Crystal  Symmetry  Case  Theory  Remark  Result  measured
MgLa2Ni4Sb3  P-4m2, tetragonal  -  r2SCAN+rVV10  -  DOS within ~0.4 eV of EF 0.555 states/eV per atom  -
Au2AgSn4  R-3m  -  PET-MAD-S 1.6 (machine-learned potential)  -  bulk modulus 70 GPa  -
Pb3VBr8  R-3m, rhombohedral  -  r2SCAN+U+rVV10  -  net magnetization 0.00 μ_B/atom  -
C10H11N3O3  Cc, monoclinic  -  r2SCAN+rVV10  -  bulk modulus 15 GPa  -
BaInSi  Imma, orthorhombic  -  r2SCAN  metallic, and in good metals electrons carry most of the heat  ratio of bulk to shear moduli (K/G) 1.33; P-wave velocity VP 4.02 km s⁻¹; transverse elastic wave velocity vt 2.46 km s⁻¹; mean acoustic wave velocity 2.72 km s⁻¹; Debye temperature (ΘD) 264 K; minimum lattice thermal conductivity 0.53 W/mK  -
LiO2I  P4_2/ncm, tetragonal  -  SevenNet-l3i5+D3(BJ) (machine-learned potential)  without LO-TO splitting  highest phonon wavenumber at q = 0 (without LO–TO splitting) 525 1/cm  -
CoCrWO6  P4_2nm, tetragonal  at 600 K  r2SCAN+U  -  median phonon MFP for thermal transport 50 nm; median vg (heat carriers) 3.7 km s⁻¹; median heat-carrier lifetime 13 ps  -
Sc8PTe4S3  R-3m  -  r2SCAN  -  per-atom electron population of the occupied Te(5p) states 4.7; normalized first moment of the occupied Te 5p projected density of states about EF -3.91 eV; per-atom electron population of the occupied S(3p) states 4.7; normalized first moment of the occupied S 3p projected density of states about EF -5.65 eV  -
ZB indium phosphide  -  -  evGW0  -  calculated bandgap energy 1.51 eV  band gap 1.34 eV (cubic, 293 K)
MoCo3Si5  I-4m2, tetragonal  -  PET-OMat-S (machine-learned potential)  -  elastic stiffness constant C44 71.09 GPa; Poisson's ratio (Hill) 0.309; longitudinal sound speed in the polycrystalline material 6.790 km s⁻¹; transverse acoustic velocity vT in polycrystalline form 3.568 km s⁻¹; Debye temperature derived from elastic moduli 500.1 K  -
KIrS2  P3m1, trigonal  -  TASK  -  hole eff. mass (directional harmonic avg.) 1.071 m_0  -
ordered In0.75Ga0.25As  P-4m2, tetragonal  on the lattice of In3GaSb4  r2SCAN  -  mean nearest-neighbour (NN) spacing 2.782 Å; mean As-site bond distance (CN = 4) 2.796 Å  -
LiHgPO4  P-42_1m, tetragonal  electron transport  r2SCAN + SOC  -  maximum PF/τ at 300 K 2.9 ×10¹⁰ W/(m K² s); maximum PF/τ at 600 K 8.0 ×10¹⁰ W/(m K² s); maximum PF/τ at 900 K 14 ×10¹⁰ W/(m K² s)  -
Ba2Ca(PO4)2  C2/m, monoclinic  -  r2SCAN  -  effective hole mass along a direction tilted 3° from the c axis 3.7 m_0; m* of holes at 3° from the normal to (100) 8.6 m_0; hole mass along the b-axis 8.8 m_0  -
AcHO2  P2_1/m, monoclinic  -  r2SCAN+D3(BJ)-ATM  doubtful: it includes the strain energy of another functional's geometry  ΔHf -2.77 eV/atom  -
ScTaRu2  Pmma, orthorhombic  -  r2SCAN  -  color coordinate L* 78; a* 0.00; CIELAB b* 1; chroma (C*ab) 1  -
Sc4PdAgZn2  R-3m, rhombohedral  -  r2SCAN  -  volume-specific absorption cross-section σ_abs/V of a small sphere in H₂O (400–700 nm) 23 μm²/μm³; volume-specific absorption cross-section σ_abs/V of a small sphere in H₂O (700–1350 nm) 11 μm²/μm³  -
W5Mo  C2/m, monoclinic  -  r2SCAN  -  length of lattice vector a 10.02 Å; b-axis length 3.172 Å; c-axis lattice parameter 6.344 Å; crystallographic density Dx 17.64 g cm⁻³; mean nearest-neighbour (NN) spacing 2.744 Å; conventional unit-cell parameter β 108.5 deg  -
HfZr2P  Cmcm, orthorhombic  -  r2SCAN  -  Fermi-level DOS projected onto Hf 5d orbitals (per eV per Hf atom) 1.04; Fermi-level DOS projected onto Zr 4d orbitals (per eV per Zr atom) 0.97; Fermi-level DOS projected onto P 3p orbitals (per eV per P atom) 0.093  -
Ta4CoP  P4/mcc, tetragonal  -  PBEsol  -  ΔHf -0.52 eV/atom  -
La2MgPd3Zn4  P-4m2, tetragonal  -  r2SCAN  -  DOS at EF 0.49 per eV per atom  -
Sr2V3O8  C2/m  -  r2SCAN+U shifted to the HSE06 gap  -  index of refraction at 6° to the a-axis for a wavelength of 589 nm 1.98; index of refraction along b at a wavelength of 589 nm 2.18; refractive index at 589 nm nearly normal to the ab plane 2.38  -
NiHf2O6  P321, trigonal  -  r2SCAN+U  -  V/N 11.1 Å^3/atom  -
Pb2HgS3  C2/m  -  r2SCAN+rVV10  -  Vzz at the Pb nucleus 8.02 ×10²¹ V/m²  -